Simulation summary

Calculations on CaLuAgTe3 in Pnma with r2SCAN+rVV10 yield a bulk modulus K of 42 GPa.

Calculations on orthorhombic Ca$_{2}$SBr$_{2}$ in Pnma with r2SCAN+rVV10 yield a bulk modulus K of 36 GPa.

Calculations on FeCo2 in P4/mmm with r²SCAN yield a bulk modulus K of 200 GPa.

Calculations on orthorhombic NiAsSe in Pmn2$_{1}$ with GGA-PBEsol yield a bulk modulus K of 120 GPa.

With r²SCAN, we obtain for tetragonal ordered Sc$_{3}$In$_{0.5}$Al$_{0.5}$ in P4/mmm a bulk modulus K of 66 GPa.

With PET-OMAD-S (machine-learned potential), we obtain for trigonal Mg$_{6}$IrCu$_{2}$ in P-3m1 a bulk modulus K of 62 GPa.

Calculations on Ni5O8 in C2/m with r2SCAN+U yield a bulk modulus K of 170 GPa.

With HSEsol, we obtain for rhombohedral Sr$_{2}$Au$_{3}$Ge in R-3m a bulk modulus K of 74 GPa.

Calculations on monoclinic Ca$_{2}$FeSbO$_{6}$ in P2$_{1}$/c with r2SCAN+U yield a bulk modulus K of 170 GPa.

With PET-MAD-S 1.6 (machine-learned potential), we obtain for SrInAlTeSe3 in Aem2 a bulk modulus K of 29 GPa.

With r²SCAN, we obtain for SmIr2Si2 in P4/nmm a bulk modulus K of 190 GPa.

Calculations on monoclinic V$_{5}$O$_{12}$ in C2 with r2SCAN+U yield a bulk modulus K of 48 GPa.

Calculations on trigonal Pb$_{2}$Bi$_{2}$Te$_{5}$ in P-3m1 with r2SCAN+rVV10 yield a bulk modulus K of 34 GPa.

With GGA-PBEsol, we obtain for orthorhombic KTlS in Pnma a bulk modulus K of 16 GPa.

With r²SCAN, we obtain for Na3OBr in Pm-3m a bulk modulus K of 36 GPa. When Na3OBr (Pm-3m) is measured, the bulk modulus is 58.6 GPa (cubic).

Calculations on Nb2Ta in C2/m with GGA-PBEsol (remark: doubtful: it relaxed to a cell whose proportions differ from the given one's by over 8%) yield a bulk modulus K of 191 GPa.

Calculations on Ca₄AsBr₅ in No. 12 with r2SCAN+rVV10 yield a bulk modulus K of 26 GPa.

With r²SCAN, we obtain for rhombohedral Li$_{3}$In$_{2}$ in R-3m a bulk modulus K of 34 GPa.

Calculations on KNiH9C2O10 in P-1 with r2SCAN+U yield a bulk modulus K of 39 GPa.

With r²SCAN, we obtain for orthorhombic SrPtAl$_{4}$ in Cmcm a bulk modulus K of 75 GPa.

Calculations on monoclinic Ca$_{2}$RuP$_{4}$ in P2$_{1}$/c with r²SCAN yield a bulk modulus K of 90 GPa.

With r²SCAN, we obtain for tetragonal La$_{2}$MgAu$_{3}$Zn$_{4}$ in P-4m2 a bulk modulus K of 83 GPa.

With MACE-MPA-0 (machine-learned potential), we obtain for orthorhombic BaSrMgSb$_{2}$ in Cmc2$_{1}$ a bulk modulus K of 27 GPa.

With r²SCAN, we obtain for BaCa2MoN4 in Pbca a bulk modulus K of 74 GPa.

Calculations on hexagonal Hf$_{6}$AuSb$_{2}$ in P-62m with r²SCAN yield a bulk modulus K of 133 GPa.

With r²SCAN, we obtain for trigonal ZnInSnSb$_{3}$ in P3m1 a bulk modulus K of 44 GPa.

With r2SCAN+rVV10, we obtain for defect chalcopyrite ZnGa$_{2}$S$_{4}$ a bulk modulus K of 54 GPa.

With GGA-PBEsol, we obtain for Sr3PbS4 in Pm-3m a bulk modulus K of 55 GPa.

With r²SCAN, we obtain for orthorhombic Rh$_{5}$PtAl$_{6}$ in Cmmm a bulk modulus K of 212 GPa.

Calculations on tetragonal Y$_{2}$Pt$_{9}$Sn in P4/mmm with r²SCAN yield a bulk modulus K of 197 GPa.

With GGA-PBEsol, we obtain for monoclinic K$_{2}$H$_{2}$S in C2/c a bulk modulus K of 21 GPa.

With r2SCAN+rVV10, we obtain for rhombohedral BaAl$_{2}$Sb$_{2}$O$_{7}$ in R32 a bulk modulus K of 64 GPa.